Simulation summary

Formula; measured; Functional; Remark; Result
RbO (011)/ZnF2 (100) interface; -; r2SCAN+rVV10 with HSE06 band edges; -; "valence band offset of RbO with respect to ZnF2 5.02 eV; conduction band offset of RbO with respect to ZnF2 2.37 eV"
MgSe2 (100)/cubic GaN (100) interface; -; r2SCAN+rVV10 with HSE06 band edges; -; "valence band offset of MgSe2 with respect to GaN 1.67 eV; conduction band offset of MgSe2 with respect to GaN 1.33 eV"
F-43m GaN(110) on P-3m1 SrMg2Sb2(0001); -; r2SCAN+rVV10 with HSE06 band edges; -; "valence band offset of GaN with respect to SrMg2Sb2 -1.67 eV; conduction band offset of GaN with respect to SrMg2Sb2 0.03 eV"
LiTaO3 (11-20)/LiNbO3 (11-20) interface; -; r2SCAN+rVV10 with HSE06 band edges; -; "valence band offset of LiTaO3 with respect to LiNbO3 0.08 eV; conduction band offset of LiTaO3 with respect to LiNbO3 0.28 eV"
AlAs (110)/Mg2GeO4 (110) interface; -; r2SCAN+rVV10 with HSE06 band edges; -; "valence band offset of AlAs with respect to Mg2GeO4 2.63 eV; conduction band offset of AlAs with respect to Mg2GeO4 -0.64 eV"
NaErS2 (10-14)/tetragonal PbTiO3 (100) interface; -; r2SCAN+rVV10 with HSE06 band edges; 4f levels left out; "valence band offset of NaErS2 with respect to PbTiO3 0.97 eV; conduction band offset of NaErS2 with respect to PbTiO3 1.25 eV"
YNiBi (110)/La2Zr2O7 (110) interface; -; r2SCAN+rVV10 with HSE06 band edges; -; "valence band offset of YNiBi with respect to La2Zr2O7 4.72 eV; conduction band offset of YNiBi with respect to La2Zr2O7 -0.61 eV"
IrP3 (110)/MgMoO4 (110) interface; -; r2SCAN+rVV10 with HSE06 band edges; -; "valence band offset of IrP3 with respect to MgMoO4 4.36 eV; conduction band offset of IrP3 with respect to MgMoO4 -0.06 eV"
Bi2GeTe4 (0001)/PbCl2 (001) interface; -; r2SCAN+rVV10 with HSE06 band edges; -; valence band offset of Bi2GeTe4 with respect to PbCl2 2.03 eV
TiPtSn (110)/Cu2O (110) interface; -; r2SCAN+rVV10 with HSE06 band edges; -; "valence band offset of TiPtSn with respect to Cu2O 0.83 eV; conduction band offset of TiPtSn with respect to Cu2O 0.08 eV"
tetragonal ZrO2 (101)/AgCu2PS4 (010) interface; -; r2SCAN+rVV10 with HSE06 band edges; -; "valence band offset of ZrO2 with respect to AgCu2PS4 -2.53 eV; conduction band offset of ZrO2 with respect to AgCu2PS4 0.67 eV"
GaSe (0001) [P6_3/mmc]/Si (100) interface, coincidence cell 3; the interface of Si with GaSe: valence band offset 0.74 eV (Si's edge is the higher, amorphous Si on cleaved GaSe, photoemission), conduction band offset 0.2 eV (GaSe's edge is the higher, amorphous Si on cleaved GaSe, photoemission); r2SCAN+rVV10 with HSE06 band edges; -; "valence band offset of GaSe with respect to Si -0.532 eV; conduction band offset of GaSe with respect to Si 0.146 eV"
Pnma Sr2Si(001) on Pnma Sr2Sn(001); -; r2SCAN+rVV10 with HSE06 band edges; -; "valence band offset of Sr2Si with respect to Sr2Sn -0.436 eV; conduction band offset of Sr2Si with respect to Sr2Sn -0.172 eV"
InGaP2 (100) [zincblende (110)]/CuBr (110) interface; -; r2SCAN+rVV10 with HSE06 band edges; not checked against measurements; "valence band offset of InGaP2 with respect to CuBr 0.26 eV; conduction band offset of InGaP2 with respect to CuBr -0.15 eV"
Ge (100)/MgSiAs2 (001) interface, coincidence cell 2; -; r2SCAN+rVV10 with HSE06 band edges; this method missed its lab check; "valence band offset of Ge with respect to MgSiAs2 1.52 eV; conduction band offset of Ge with respect to MgSiAs2 0.44 eV"
Ibam SiS2(010) on Pa-3 SrN2O6(100); -; r2SCAN+rVV10 with HSE06 band edges; -; "valence band offset of SiS2 with respect to SrN2O6 2.69 eV; conduction band offset of SiS2 with respect to SrN2O6 0.780 eV"
SnTe (110)/cubic GaN (110) interface; -; r2SCAN+rVV10 with HSE06 band edges; -; "valence band offset of SnTe with respect to GaN 2.05 eV; conduction band offset of SnTe with respect to GaN -0.698 eV"
Li3Sb (111)/hexagonal BN (0001) interface; -; r2SCAN+rVV10 with HSE06 band edges; -; "valence band offset of Li3Sb with respect to BN 4.33 eV; conduction band offset of Li3Sb with respect to BN -0.16 eV"
Cu3TaSe4 (110)/LaGaO3 (100) interface; -; r2SCAN+rVV10 with HSE06 band edges; -; "valence band offset of Cu3TaSe4 with respect to LaGaO3 1.95 eV; conduction band offset of Cu3TaSe4 with respect to LaGaO3 -1.16 eV"
P (010)/Li2O (111) interface; -; r2SCAN+rVV10 with HSE06 band edges; -; "valence band offset of P with respect to Li2O 1.08 eV; conduction band offset of P with respect to Li2O -5.20 eV"
ZnAs2 (100)/Sm2O2Se (01-11) interface; -; r2SCAN+rVV10 with HSE06 band edges; 4f levels left out; "valence band offset of ZnAs2 with respect to Sm2O2Se 1.29 eV; conduction band offset of ZnAs2 with respect to Sm2O2Se -0.81 eV"
Sr2Si (100)/rhombohedral LaAlO3 (0001) interface; -; r2SCAN+rVV10 with HSE06 band edges; -; "valence band offset of Sr2Si with respect to LaAlO3 4.87 eV; conduction band offset of Sr2Si with respect to LaAlO3 0.42 eV"
BaTi2O5 (001)/CaCd2P2 (10-11) interface; -; r2SCAN+rVV10 with HSE06 band edges; -; "valence band offset of BaTi2O5 with respect to CaCd2P2 -2.67 eV; conduction band offset of BaTi2O5 with respect to CaCd2P2 -0.72 eV"
KBr (100)/Ba3GeO (010) interface; -; r2SCAN+rVV10 with HSE06 band edges; -; "valence band offset of KBr with respect to Ba3GeO -4.59 eV; conduction band offset of KBr with respect to Ba3GeO 0.347 eV"
cubic GeTe (111)/GeS (100) interface; -; r2SCAN+rVV10 with HSE06 band edges; -; "valence band offset of GeTe with respect to GeS 1.30 eV; conduction band offset of GeTe with respect to GeS -0.108 eV"
Ca4P2O (101)/Ag3PSe4 (010) interface; -; r2SCAN+rVV10 with HSE06 band edges; -; "valence band offset of Ca4P2O with respect to Ag3PSe4 0.52 eV; conduction band offset of Ca4P2O with respect to Ag3PSe4 1.23 eV"
AgInSe2 (103)/CuInTe2 (103) interface; -; r2SCAN+rVV10 with dielectric-dependent hybrid r2SCAN band edges; not checked against measurements; "valence band offset of AgInSe2 with respect to CuInTe2 -0.80 eV; conduction band offset of AgInSe2 with respect to CuInTe2 -0.53 eV"
La2Si2O7 (011)/CaF2 (110) interface; -; r2SCAN+rVV10 with HSE06 band edges; -; "valence band offset of La2Si2O7 with respect to CaF2 2.27 eV; conduction band offset of La2Si2O7 with respect to CaF2 -0.273 eV"
BaMoO4 (101)/Bi2Se3 (0001) interface, coincidence cell 2; -; r2SCAN+rVV10 with HSE06 band edges; -; "valence band offset of BaMoO4 with respect to Bi2Se3 -1.08 eV; conduction band offset of BaMoO4 with respect to Bi2Se3 4.23 eV"
Pnma SrZrO3(010) on Pm-3m BaZrO3(100); -; r2SCAN+rVV10 with HSE06 band edges; -; "valence band offset of SrZrO3 with respect to BaZrO3 -0.335 eV; conduction band offset of SrZrO3 with respect to BaZrO3 0.289 eV"
Pna21 CdP2(010) on Fd-3m Gd2Ti2O7(100); -; r2SCAN+rVV10 with HSE06 band edges; 4f levels left out; "valence band offset of CdP2 with respect to Gd2Ti2O7 2.67 eV; conduction band offset of CdP2 with respect to Gd2Ti2O7 0.30 eV"
Fm-3m Na2Te(111) on I4/mcm RbN3(001); -; r2SCAN+rVV10 with HSE06 band edges; -; "valence band offset of Na2Te with respect to RbN3 1.33 eV; conduction band offset of Na2Te with respect to RbN3 -1.50 eV"